Formula  Symmetry  Case  Method  Remark  Result
Ca3V2O3S4  P63, #173  -  r2SCAN  -  heat capacity at 50 K and constant volume 54 J/(mol K); heat capacity at 100 K and constant volume 138 J/(mol K); heat capacity at 200 K and constant volume 222 J/(mol K); heat capacity at 298 K and constant volume 254 J/(mol K); heat capacity at 600 K and constant volume 284 J/(mol K); heat capacity at 1000 K and constant volume 294 J/(mol K)
CdSc2S4  Fd-3m, #227  -  r2SCAN  -  heat capacity at 50 K and constant volume 35.7 J/(mol K); heat capacity at 100 K and constant volume 88.9 J/(mol K); heat capacity at 200 K and constant volume 141.4 J/(mol K); heat capacity at 298 K and constant volume 158.2 J/(mol K); heat capacity at 600 K and constant volume 170.1 J/(mol K); heat capacity at 1000 K and constant volume 172.9 J/(mol K)
Er4Rh7Sb6  Im-3m, #229  -  r2SCAN  4f levels left out  energy above the convex hull 0.0 meV per atom; total DOS at the Fermi energy 0.46 per eV per atom; bare linear specific-heat coefficient γb 18.4 mJ/(mol K²); calculated density 10.71 g cm⁻³; heat of formation with spin-orbit effects included -0.957 eV/atom
TiNi8(110) slab  I4/mmm, #139  15.8 Å film  PBEsol+DMFT  -  electronic specific heat coefficient 83.259 mJ/(mol K²)
Ba4Sr5Ca2  C2/m, #12  -  r2SCAN  -  energy above the convex hull 58 meV per atom; atomization energy per atom 1.89 eV/atom; total DOS at the Fermi energy 0.72 per eV per atom; bare linear specific-heat coefficient γb 18.8 mJ/(mol K²); calculated density 2.79 g cm⁻³
CaRhGe3  Cmmm, #65  -  r2SCAN  -  energy above the convex hull 73 meV per atom; atomization energy per atom 4.36 eV/atom; total DOS at the Fermi energy 0.40 per eV per atom; bare linear specific-heat coefficient γb 4.70 mJ/(mol K²); calculated density 6.01 g cm⁻³
MoFe3  Pm-3n, #223  -  r2SCAN  -  energy above the convex hull 157 meV per atom; atomization energy per atom 4.75 eV/atom; total DOS at the Fermi energy 0.24 per eV per atom; bare linear specific-heat coefficient γb 2.28 mJ/(mol K²); calculated density 8.64 g cm⁻³
ScNbO4  C2/m  -  r2SCAN  -  lowest Γ-point phonon frequency excluding acoustic modes (imaginary reported as negative) 82.27 cm⁻¹; mean linear thermal expansivity at 300 K 2.382 ppm/K; Grüneisen γ(300 K) 0.524; heat capacity Cp at 300 K 112.56 J/(mol K); 298.15 K entropy 108.48 J/(mol K)
YNi3Zn9  C2/m, #12  -  r2SCAN  -  energy above the convex hull 26 meV per atom; atomization energy per atom 2.70 eV/atom; total DOS at the Fermi energy 0.43 per eV per atom; bare linear specific-heat coefficient γb 13.1 mJ/(mol K²); calculated density 7.76 g cm⁻³
Nb2RhSi2  P4/mbm  -  r2SCAN  -  energy above the convex hull 94 meV per atom; atomization energy per atom 6.25 eV/atom; total DOS at the Fermi energy 0.61 per eV per atom; bare linear specific-heat coefficient γb 7.15 mJ/(mol K²); calculated density 7.68 g cm⁻³
Mg4RhAgAu2  R-3m, #166  -  r2SCAN  -  energy above the convex hull 20 meV per atom; atomization energy per atom 3.24 eV/atom; total DOS at the Fermi energy 0.33 per eV per atom; bare linear specific-heat coefficient γb 6.32 mJ/(mol K²); calculated density 8.70 g cm⁻³; heat of formation with spin-orbit effects included -0.500 eV/atom
Sc3TiSn2N2  P3m1, #156  +1.6% biaxial strain in the (0001) plane  PBEsol+DMFT  -  electronic specific heat coefficient 8.824 mJ/(mol K²)